Within r2SCAN, Cs2RbGaF6 (space group Fm-3m) is found to have a conduction-band effective mass of 0.46 m₀.
Within HSE06, BaRhNbO6 (space group C2, #5) is found to have a calculated min. direct gap of 1.92 eV.
the Bi (01-12)/PtS2 monolayer contact was studied in r2SCAN+rVV10 with HSE06 band edges (remark: this method failed a lab check: a barrier's change between two contacts, against spectra), where its electron barrier height equals 0.616 eV and its hole barrier height equals 2.035 eV.
An isolated As impurity in VGe2 (vanadium digermanide) (space group P6_222, #180) was studied in r2SCAN (remark: it replaces Ge), where its ΔH_sol at saturation equals 0.64 eV and its misfit volume ΔV equals 1.1 Å³ per solute atom.